Computed values

At the r2SCAN+U+rVV10 level, MoAg2CsBr8 (space group No. 2) shows an electron effective mass of 1.70 m_0.